Simulation summary

r2SCAN run on monoclinic Ta₅W in C2/m finished: surface energy of the most stable facet and termination = 2.62 J m⁻², work function Φ for the most stable facet and termination = 4.90 eV